Computed values

| Formula | Space group | Case | Theory | Remark | Result |
|---|---|---|---|---|---|
| HfP2Se6 | R3 | - | r2SCAN and r2SCAN+rVV10 | signs depend on the cell's orientation | Pockels coefficient (r22) -1.18 pm/V; Pockels coefficient (r33) -0.59 pm/V; Pockels coefficient (r41) 0.31 pm/V; Pockels coefficient (r11) -0.11 pm/V; Pockels coefficient (r51) 0.07 pm/V; Pockels coefficient (r13) 0.05 pm/V |
| α-TiNBr | Pmmn, #59 | carriers: electrons | PBEsol, with HSE06's band energies | - | electron mobility from full matrix elements, along the best axis 110 cm²/(V s); weighted electron mobility, the mobility times the density-of-states mass to the power 3/2 120 cm²/(V s); momentum relaxation time of electrons 21 fs; size of the Seebeck coefficient with 10¹⁸ electrons per cm³, by that model 450 μV/K; acoustic phonons' share of the electrons' resistance, to the nearest 5% 0.00 %; electrons' density-of-states mass on HSE06's bands 1.41 mₑ |
| monoclinic PbCu4(SeO3)4Br2 | C2/c, #15 | - | r²SCAN | - | sizes of spin moments (with spin-orbit coupling, Cu) 0.65 μB |
| rock-salt SnSb | Fm-3m | - | r2SCAN+rVV10 | - | states at Fermi level with spin-orbit coupling 0.37 per eV per atom |